Calculated properties

r2SCAN+rVV10 gives MgTe8 (space group C2) (temperature: 300) a lattice thermal conductivity along the most conductive direction at 300 K (BTE, r2SCAN) of 1.15 W m⁻¹ K⁻¹, a lattice contribution to the thermal conductivity at 300 K (directional average, single isotope per element, r2SCAN + BTE) of 0.67 W m⁻¹ K⁻¹, a proportion of heat-carrying phonon scattering due to four-phonon interactions in an r2SCAN BTE calculation at 300 K of 8.0 %, a phonon MFP at 50% of cumulative κ_L at 300 K from the Boltzmann transport equation with r2SCAN of 7.9 nm, a κ_lat along the a axis at 300 K from the phonon Boltzmann equation in r2SCAN of 0.44 W m⁻¹ K⁻¹ and a κ_lat,b (300 K, BTE, r2SCAN) of 1.15 W m⁻¹ K⁻¹.
r2SCAN+rVV10 gives KEuPSe4 (space group P2_1/m) an electric field gradient V_zz at K of 0.99 ×10²¹ V/m², a K-site field-gradient asymmetry parameter of 0.74, a K NQCC (absolute value) of 1.45 MHz, a max. NQR freq. (K) of 0.788 MHz, an electric field gradient V_zz at Eu of -7.25 ×10²¹ V/m² and a Eu-site field-gradient asymmetry parameter of 0.62.
HSE06 + spin-orbit coupling predicts that IrSF (space group P3m1) has an undoped electrical conductivity over relaxation time at 900 K of 7e-05 ×10¹⁸ per Ω m s.
r2SCAN with HSE06 band edges predicts that Dy on Sc's site in ScWN3 (space group P21/m) (in equilibrium with the phases into which the crystal would decompose) has a formation energy at the VBM for charge state +1 of 0.21 eV and a formation energy at the VBM for charge state 0 of 0.25 eV.
r2SCAN+rVV10 gives amorphous Ga27Ge5Te47Se21 (remark: a learned potential made the glass; this method failed its lab check; its conductivities tend to be low) a thermal conductivity (Allen-Feldman, 100 K) of 0.129 W m⁻¹ K⁻¹, a thermal conductivity (Allen-Feldman, 150 K) of 0.135 W m⁻¹ K⁻¹, a thermal conductivity (Allen-Feldman, 200 K) of 0.138 W m⁻¹ K⁻¹, a thermal conductivity (Allen-Feldman, 250 K) of 0.139 W m⁻¹ K⁻¹, a thermal conductivity (Allen-Feldman, 400 K) of 0.140 W m⁻¹ K⁻¹ and a thermal conductivity (Allen-Feldman, 500 K) of 0.141 W m⁻¹ K⁻¹.
r2SCAN+rVV10 predicts that K6Yb3P5S20 (space group C2/c) has a formation energy from the elements of -1.16 eV atom⁻¹.
r2SCAN+rVV10 with HSE06 band edges predicts that a rhombohedral B6As (10-11)/monoclinic LuTaO4 (010) heterostructure has a valence band offset of B6As with respect to LuTaO4 of 2.83 eV and a conduction band offset of B6As with respect to LuTaO4 of 0.52 eV.
DFT-HSE06 gives Ca2ZnWO6 (space group R3) a formation energy from the elements of -2.51 eV atom⁻¹.
r2SCAN+U+rVV10 gives Cr3SBr4Cl3 (space group P3m1) a N_v at 300 K of 2.9e+20 per cm³, an energy offset ΔE to the next same-spin valence band of 0.00 eV and an energy spacing ΔE between the α- and β-spin valence-band tops of 0.27 eV.
DFT-r2SCAN gives Nb2Pd9Zn (space group P4/mmm) a second-order elastic constant C11 of 281 GPa, a second-order elastic constant C12 of 157 GPa, a second-order elastic constant C13 of 154 GPa, a second-order elastic constant C33 of 266 GPa, a second-order elastic constant C44 of 104 GPa and a second-order elastic constant C66 of 109 GPa.
r2SCAN+rVV10 predicts that NaGaTe2 (space group I4/mcm) has a minimum gallium–tellurium bond distance d_min of 2.65 Å and a closest Na–Na contact distance of 3.41 Å.
DFT-r2SCAN predicts that Zn2PN3 (space group Cmc2_1) has a temperature derivative of the energy gap at 300 K of -0.48 meV/K, a zero-point renormalisation (ZPR) of E_g of -328 meV, a band gap renormalization at 300 K of -403 meV, a thermal shift of the energy gap on going from 0 to 300 K of -75 meV and a mean ε_∞ of 5.00.
DFT-HSE06 gives LaPdAuSn2 (space group P4/nmm) a near-Fermi-level density of states (DOS, window half-width ≈ 0.2 eV) of 0.299 states/eV per atom.
HSE06 + spin-orbit coupling gives electrons in CsGeTaS5 (space group P-1) a thermoelectric power at 600 K and a carrier density of 1e+18 cm⁻³ of -603 μV K⁻¹, a thermoelectric power at 600 K and a carrier density of 1e+19 cm⁻³ of -405 μV K⁻¹, a thermoelectric power at 600 K and a carrier density of 1e+20 cm⁻³ of -209 μV K⁻¹ and a thermoelectric power at 600 K and a carrier density of 1e+21 cm⁻³ of -41 μV K⁻¹.
DFT-r2SCAN gives Lu2Sn2O7 (lutetium stannate) (space group Fd-3m) a total (electronic + ionic) dielectric constant of 20.8.
r2SCAN+U predicts that NiAu2F8 (space group P2_1/c) has an average on-site IFC (Ni) of 209 N/m, an average on-site IFC (Au) of 558 N/m and an average on-site IFC (F) of 157 N/m.